DFT results

Compound	Symmetry	Functional	Remark	Energy relative to the composition-weighted average of ScCo3B2 and ScNi3B2 in their P6/mmm forms [meV per atom]
Sc2CoNi5B4	Cmmm	hybrid DFT (HSE06)	doubtful: the cell and its end members may not have kept one structure	-10.59